Simulation summary

crystal & symmetry & system & functional & remark & result \\
\hline
rocksalt HoTe & Fm$\bar{3}$m & - & r²SCAN+rVV10 & - & stiffness coefficient c$_{11}$ 189 GPa; stiffness coefficient c$_{12}$ 16.1 GPa; stiffness coefficient c$_{44}$ 8.2 GPa \\
MgGeN$_{2}$ & I$\bar{4}$2d & Mg-site vacancy, μ$_{i}$ fixed by the host's decomposition phases & r²SCAN with HSE06 band edges & further charges may be stable & formation energy E$_{f}$ of the defect with charge +4 for a Fermi level at the top of the valence band 4.18 eV; formation energy E$_{f}$ of the defect with charge +3 for a Fermi level at the top of the valence band 4.49 eV; formation energy E$_{f}$ of the defect with charge +2 for a Fermi level at the top of the valence band 4.85 eV; formation energy E$_{f}$ of the defect with charge +1 for a Fermi level at the top of the valence band 6.16 eV; formation energy E$_{f}$ of the defect with charge 0 for a Fermi level at the top of the valence band 5.96 eV; formation energy E$_{f}$ of the defect with charge -1 for a Fermi level at the top of the valence band 7.35 eV \\
BaCu$_{4}$S$_{3}$ & Cmcm & - & r²SCAN + spin-orbit coupling & The undoped crystal's own electrons and holes change the coefficient by 10 μV/K or more up to 10¹⁸ per cm³ at 300 K, up to 10¹⁹ at 600 K and up to 10²⁰ at 900 K, and the second set's often at heavier doping and lower temperature too. Those values, of which some even have their sign reversed, hang on the gap, and on giving electrons and holes the same relaxation time. r2SCAN usually makes a gap too narrow. HSE06 gives these bands a gap of 0.88 eV & conductivity-to-relaxation-time ratio (undoped, a direction, 300 K) 0.046 ×10¹⁸ per Ω m s; conductivity-to-relaxation-time ratio (undoped, a direction, 600 K) 0.75 ×10¹⁸ per Ω m s; conductivity-to-relaxation-time ratio (undoped, a direction, 900 K) 2.4 ×10¹⁸ per Ω m s; ratio of b-axis electrical conductivity to relaxation time at room temperature without doping 0.016 ×10¹⁸ per Ω m s; ratio of b-axis electrical conductivity to relaxation time at 600 K without doping 0.26 ×10¹⁸ per Ω m s; ratio of b-axis electrical conductivity to relaxation time at 900 K without doping 0.82 ×10¹⁸ per Ω m s \\
CeAcB$_{12}$ & P4/mmm & - & r2SCAN & - & cell volume per atom 10.4 Å3/atom \\
LaYCu$_{2}$O$_{4}$ & P$\bar{3}$m1 & - & r2SCAN & - & Fröhlich coupling constant α for electrons 2.25; electron polaron binding energy E$_{p}$ 112 meV; electron polaron effective mass 1.5 m_0; mean polar LO phonon energy 48 meV \\
Ta2FeRuAs2 & Pm & - & r²SCAN shifted to the HSE06 gap & - & long-wavelength refractive index 4.13; high-frequency dielectric constant ε$_{∞}$ 17.1; real refractive index (589 nm) 4.96; Δn(λ → ∞) 0.024; birefringence Δn at 589 nm 0.023; absorption threshold for vertical transitions at α = 1 μm⁻¹ 2.24 eV \\
SrSc$_{2}$O$_{4}$ & Fd$\bar{3}$m & Hg-for-Sc substitution, 1 out of 8 & r²SCANh & - & computed largest energy gap near the Fermi level 2.239 eV; computed HOMO-LUMO gap 0.982 eV; total spin magnetic moment of the cell 1 Bohr magnetons; largest on-site spin moment 0.218 Bohr magnetons \\
YRuRhB$_{2}$ & I$\bar{4}$m2 & - & r2SCAN & - & cell volume per atom 14.2 Å3/atom \\
KAmW$_{2}$O$_{8}$ & C2/m & - & r2SCAN & - & cell volume per atom 13.9 Å3/atom \\
NaLiN$_{2}$ & Pnma & - & r²SCAN, Reuss's bound at 300 K & - & bulk modulus (Reuss bound) at room temperature calculated with r²SCAN 43.4 GPa \\
Ca$_{2}$HgTe$_{4}$O$_{10}$Cl$_{2}$ & P$\bar{1}$ & - & r2SCAN & - & unsigned quadrupole coupling constant (QCC) of Cl 13.1 MHz; highest nuclear quadrupole resonance frequency of chlorine 6.69 MHz \\
RbBa$_{2}$Nb$_{3}$O$_{10}$ & P4/mmm & - & r2SCAN & - & cell volume per atom 15.4 Å3/atom \\